{"formula": "HfTa₂W₄N₇", "sg": "#12", "xc": "DFT-PBE", "cell volume [Å³]": 306.2, "number of formula units Z": 2}
{"formula": "GeSi₅", "sg": "#44", "xc": "DFT-PBE", "cell volume [Å³]": 251.1, "number of formula units Z": 2, "volume per atom [Å³]": 20.93}
{"formula": "K₃GdP₂O₈", "sg": "#11", "xc": "PBE+U", "conventional cell volume [Å³]": 412.2, "number of formula units Z": 2}
{"formula": "LaAg₅", "sg": "#216", "xc": "DFT (r2SCAN)", "conventional cell volume (24 atoms) [Å³]": 491.3}
{"formula": "TiMn2Cd", "sg": "P4/mmm", "xc": "PET-OMat-S (machine-learned potential)", "conventional cell volume (Z = 1) [Å³]": 61.19}
{"formula": "boron nitride (BN)", "sg": "#216", "xc": "r²SCANh", "unit cell volume (Z = 4) [Å³]": 46.72, "volume per atom [Å³]": 5.840}
{"formula": "Li₃Nb₂VCo₃Al₃", "sg": "#44", "xc": "hybrid DFT (HSE06)", "unit-cell volume (24 atoms) [Å³]": 296.5, "volume per atom [Å³]": 12.35}
{"formula": "Ag4AuZn4", "sg": "I4/mmm", "xc": "DFT (r2SCAN)", "conventional cell volume [Å³]": 283.7, "number of formula units Z": 2}
{"formula": "Ni₄Al₃Si", "sg": "#4", "xc": "DFT (r2SCAN)", "cell volume (16 atoms) [Å³]": 188.0}
{"formula": "W₂RuNi", "sg": "#25", "xc": "AM05", "volume of the unit cell (Z = 1) [Å³]": 54.99, "volume per atom [Å³]": 13.75}
{"formula": "HgBe₃S₂Te₂", "sg": "#156", "xc": "SevenNet-l3i5 (machine-learned potential)", "remark": "doubtful: it relaxed to a cell whose proportions differ from the given one's by over 8%", "unit cell volume [Å³]": 204.3, "number of formula units Z": 1, "volume per atom [Å³]": 25.53}
{"formula": "SrSe₂", "sg": "#15", "xc": "vdW-DF3-opt2", "cell volume [Å³]": 342.5, "number of formula units Z": 4}